{"compound": "O4 Y2", "space_group": "P3₁21, #152", "method": "r2SCAN", "shear modulus of elasticity [GPa]": 61, "Young's modulus E [GPa]": 162}
{"compound": "Mo15 S19 Sn2", "space_group": "P6₃/m, #176", "method": "HSE06", "largest sphere-integrated Mo moment magnitude [μ_B]": 0.24}
{"compound": "Pt4 Si3 Sn1 Y2", "space_group": "P-4m2, #115", "method": "r2SCAN", "CIE L*": 75, "CIELAB red-green coordinate a*": -1, "b* value": 11, "C*_ab": 11}
{"compound": "La2ZnTiO6", "space_group": "P21/c", "system": "(10-1) surface, ending in O over O and O, from the bulk band edges", "method": "HSE06", "surface ionization potential (IP) [eV]": 6.6}
{"compound": "La3Cu3Bi4", "space_group": "I-43d", "system": "V on Cu's site", "method": "r²SCAN+rVV10 with HSE06 band edges", "remark": "further charges may be stable", "unpaired electron number in the q = 0 state": 4, "unpaired electron number in the q = -1 state": 5}
{"compound": "Y6Sb3AsSe2", "space_group": "C2/m", "method": "r²SCAN+rVV10", "density of electronic states at ε_F [per eV per atom]": 0.28}
{"compound": "Cd2 S2 Se3 Zn3", "space_group": "R3m, #160", "system": "+2% (11-20) biaxial strain, out-of-plane dimension fixed", "method": "HSE06", "lowest q = 0 optical phonon frequency ν_opt (minus sign if imaginary) [1/cm]": 32.89}
{"compound": "Pd1 Pt2 Si1", "space_group": "Cmcm, #63", "method": "r2SCAN", "unscreened free-carrier plasma energy ħω_p [eV]": 5.30, "lowest unscreened intraband plasma energy over electric-field directions [eV]": 4.93, "energy of the lowest-lying plasmon [eV]": 18.64, "−Re(ε)/Im(ε) at a wavelength of 633 nm": 0.20, "solar absorptivity of the opaque material [%]": 39, "luminous transmittance of a 10 nm thick film [%]": 27}